Computed values

CsAg<sub>3</sub>ZrSe<sub>4</sub> [P-43m, cubic] by r2SCAN+rVV10 => atomic volume 32 Å^3/atom
K<sub>3</sub>Cu<sub>2</sub>CoF<sub>9</sub> [P4/mmm, tetragonal] by r2SCAN+U => atomic volume 13 Å^3/atom
CdHg2Zn3Te6 [Pmm2] by PBEsol => atomic volume 31 Å^3/atom
CrRuAs<sub>2</sub> [Pmn2<sub>1</sub>, orthorhombic] by r²SCAN => single-crystal elastic constant C44 104 GPa, single-crystal elastic constant C55 60.5 GPa, single-crystal elastic constant C66 106 GPa
TlSnVBr<sub>6</sub> [P312, trigonal] by r2SCAN+U+rVV10 => net magnetization 0.0 μB per atom
C<sub>19</sub>H<sub>14</sub>N<sub>2</sub>O<sub>4</sub> [P-1, triclinic] by r2SCAN+rVV10 => mean Bader basin volume V<sub>Bader</sub> of C 9.4 Å³, mean Bader basin volume V<sub>Bader</sub> of H 5.5 Å³, mean Bader basin volume V<sub>Bader</sub> of O 15.7 Å³, mean Bader basin volume V<sub>Bader</sub> of N 14.2 Å³
SrLaAuO3 [Cmcm], holes by r2SCAN with spin–orbit coupling => peak thermoelectric power factor per relaxation time at 300 K 11 ×10¹⁰ W/(m K² s), peak thermoelectric power factor per relaxation time at 600 K 17 ×10¹⁰ W/(m K² s), peak thermoelectric power factor per relaxation time at 900 K 18 ×10¹⁰ W/(m K² s)
CrTa<sub>2</sub>S<sub>6</sub> [C2/m, monoclinic] by r2SCAN+rVV10 => bulk elastic modulus 41 GPa
Mn<sub>6</sub>C<sub>2</sub>O [P4<sub>2</sub>/mnm, tetragonal] by PBEsol+DMFT => maximum PM-phase persistent d-shell moment 2.964 μ_B, largest instantaneous d-electron local moment 3.290 μ_B
Al2Te5 [Cmc21] by r2SCAN+rVV10 (remark: without LO-TO splitting) => highest Γ-point phonon frequency 385 cm-1
stack of two TaSe<sub>2</sub> monolayers by r2SCAN+rVV10 => layer-breathing force constant per unit area (K<sub>z</sub>) 67.2 GPa/nm, interlayer sliding stiffness 21.8 GPa/nm, interlayer gap measured between outermost atom centers 3.10 Å
Cu<sub>6</sub>AuGe<sub>2</sub> [Immm, orthorhombic] by r²SCAN => DOS at the Fermi level 0.25 per eV per atom
NbRuP [Pnma, orthorhombic] by r2SCAN with spin–orbit coupling (remark: The undoped crystal's own electrons and holes change the coefficient by 10 μV/K or more up to 10²¹ per cm³ at 300 K, up to 10²¹ at 600 K and up to 10²¹ at 900 K, and the second set's often at heavier doping and lower temperature too. Those values, of which some even have their sign reversed, hang on the overlap, and on giving electrons and holes the same relaxation time. r2SCAN can close a real gap. HSE06 gives these bands no gap) => thermopower S (undoped, a direction, 300 K) -19 μV K⁻¹, thermopower S (undoped, a direction, 600 K) -32 μV K⁻¹, thermopower S (undoped, a direction, 900 K) -34 μV K⁻¹, Seebeck tensor component S<sub>bb</sub> at 300 K without doping 1 μV K⁻¹, Seebeck tensor component S<sub>bb</sub> at 600 K without doping -1 μV K⁻¹, Seebeck tensor component S<sub>bb</sub> at 900 K without doping -6 μV K⁻¹
rhombohedral lanthanum aluminium oxide, +2% axial strain along [11-20] at fixed cross-section by PET-MAD-S 1.6 (machine-learned potential) => strain energy E<sub>s</sub> 4.632 meV/atom, uniaxial tensile stress (negative in compression) 6.695 GPa
Y<sub>2</sub>Ga<sub>3</sub>Si [Pmm2, orthorhombic] by r²SCAN => single-crystal elastic constant C44 71.9 GPa, single-crystal elastic constant C55 65.4 GPa, single-crystal elastic constant C66 66.4 GPa
(100) MgAlON surface [Pca2<sub>1</sub>, orthorhombic], MgAlN-terminated, with O beneath by r²SCAN => outward relaxation of surface Mg atoms relative to the slab center -0.12 Å, outward relaxation of surface Al atoms relative to the slab center -0.32 Å, outward relaxation of surface N atoms relative to the slab center -0.03 Å
YMgInAl [Pmmm] by r²SCAN => main component V<sub>zz</sub> of the EFG tensor at Y 1.26 ×10²¹ V/m², (V<sub>xx</sub> − V<sub>yy</sub>)/V<sub>zz</sub> at the Y site 0.78, main component V<sub>zz</sub> of the EFG tensor at Mg 0.62 ×10²¹ V/m², (V<sub>xx</sub> − V<sub>yy</sub>)/V<sub>zz</sub> at the Mg site 0.19, magnitude of C<sub>Q</sub>(Mg) 2.98 MHz, position of the highest-frequency peak in the magnesium NQR spectrum 0.888 MHz
Zr<sub>6</sub>Zn<sub>23</sub>B [Fm-3m, cubic] by r²SCAN => mean atoms-in-molecules (AIM) charge on Zr 1.48 e, mean atoms-in-molecules (AIM) charge on Zn -0.30 e, mean atoms-in-molecules (AIM) charge on B -2.11 e
cubic diindium trioxide, Zr–Mo complex (ZrIn–MoIn) by HSE06 (remark: shallow levels aren't counted) => upper limit of the stable charge-state range 4 e, minimum stable defect charge q 2 e
Ca<sub>2</sub>ZrO<sub>2</sub>Se<sub>2</sub> [I4/mmm, tetragonal] by PBEsol => elastic Debye temperature θ<sub>D</sub> 430.1 K
Mg<sub>6</sub>MnVO<sub>8</sub> [P4/mmm, tetragonal] by r2SCAN+U => atomic volume 10 Å^3/atom
amorphous Zr66La34 oxide by r2SCAN with HSE06's shift (remark: a learned potential made the glass) => theoretical band gap energy by the Tauc method 5.195 eV, index of refraction (n) for 633 nm light 2.137
HP-clinoenstatite magnesium metasilicate, Co at the Mg position (CoMg), at (0, 0.1, 0.25) on a 4e lattice site by r2SCAN with HSE06 band edges => zero-phonon line energy E<sub>ZPL</sub> for capture of a hole by the defect with charge -1 5.59 eV, Franck-Condon shift d<sub>FC</sub> for capture of a hole by a center of charge -1 1.03 eV, average phonon energy ⟨ħω⟩ for hole trapping at a defect of charge -1 86 meV, Huang–Rhys factor S (lower bound, hole capture, q = -1) 12.0, classical energy barrier for hole capture by multiphonon emission at charge -1 5.02 eV, PL band maximum ħω_max for radiative capture of a VBM hole in charge state -1 4.55 eV
Y2Hf4Al3N3 [C2/c] by r²SCAN => mean atoms-in-molecules (AIM) charge on Y 1.61 e, mean atoms-in-molecules (AIM) charge on Hf 1.42 e, mean atoms-in-molecules (AIM) charge on Al -1.01 e, mean atoms-in-molecules (AIM) charge on N -1.96 e